Task: estimate the r²SCAN shifted to the HSE06 gap result for sodium iodate (NaIO<sub>3</sub>) in No. 62.
Answer: index of refraction for a-polarized light (589 nm) 1.77, refractive index along the b axis at 589 nm 1.98 and c-axis refractive index at 589 nm 1.98
Experiment gives it a refractive index of 1.74 (orthorhombic, at 589 nm, greatest principal value) and a refractive index of 1.63 (orthorhombic, at 589 nm, middle principal value).

Task: estimate the r²SCAN+rVV10 shifted to the HSE06 gap result for TlPdH2F8 in P-1.
Answer: n at 589 nm along the indicatrix axis 48° from the crystallographic c axis 1.67, refractive index at 589 nm in a direction 40° from the b axis 1.74 and refractive index at 589 nm in a direction 4° from the a axis 2.13

Q: What does r²SCAN shifted to the HSE06 gap give for Na4CdGe2Se6 in C2?
A: The refractive index at 589 nm for light polarized almost perpendicular to the bc plane is 2.46, the n at 589 nm along the indicatrix axis 10° from the crystallographic c axis is 2.53 and the refractive index along the b axis at 589 nm is 2.60.

Q: What does r²SCAN+rVV10 shifted to the HSE06 gap give for Br1 H2 I3 Pu2 in No. 156?
A: The real part of the refractive index at 589 nm with the electric field perpendicular to c is 2.25 and the c-axis refractive index at 589 nm is 2.19.

Task: estimate the r²SCAN+rVV10 shifted to the HSE06 gap result for Ge1 Mn1 S3 in No. 14.
Answer: refractive index along the b axis at 589 nm 2.39, refractive index at 589 nm in a direction 12° from the a axis 2.39 and n at 589 nm along the indicatrix axis 15° from the crystallographic c axis 2.42

Q: What does r²SCAN+rVV10 shifted to the HSE06 gap give for K3 Sb2 Te6 Y1 in No. 12?
A: The refractive index along c* at a wavelength of 589 nm is 3.47, the index of refraction for a-polarized light (589 nm) is 6.17 and the refractive index along the b axis at 589 nm is 6.22.

Task: estimate the r²SCAN+U+rVV10 shifted to the HSE06 gap result for Cl7 Li2 Mn2 in No. 12.
Answer: refractive index at 589 nm in a direction 18° from the a axis 0.21, refractive index along the b axis at 589 nm 1.49 and n at 589 nm along the indicatrix axis 21° from the crystallographic c axis 1.56

Task: estimate the r²SCAN+U shifted to the HSE06 gap result for Ni5O8 in R-3m.
Answer: real part of the refractive index at 589 nm with the electric field perpendicular to c 3.31 and c-axis refractive index at 589 nm 2.77

Q: What does r²SCAN+U shifted to the HSE06 gap give for Ni2 O6 Sc1 Ta1 in No. 146?
A: The real part of the refractive index at 589 nm with the electric field perpendicular to c is 2.15 and the c-axis refractive index at 589 nm is 2.12.

Task: estimate the r²SCAN+rVV10 shifted to the HSE06 gap result for Cs2 S14 Sn1 in No. 14.
Answer: refractive index n at 589 nm for polarisation normal to (100) 2.40, c-axis refractive index at 589 nm 2.44 and refractive index along the b axis at 589 nm 2.47

Task: estimate the r²SCAN+U shifted to the HSE06 gap result for FrCrV2O7 in P2/c.
Answer: n at 589 nm along the indicatrix axis 48° from the crystallographic c axis 2.11, refractive index at 589 nm in a direction 38° from the a axis 2.20 and refractive index along the b axis at 589 nm 2.31

Task: estimate the r²SCAN shifted to the HSE06 gap result for Cd1 Ge1 Ir1 O6 in No. 163.
Answer: real part of the refractive index at 589 nm with the electric field perpendicular to c 4.07 and c-axis refractive index at 589 nm 2.91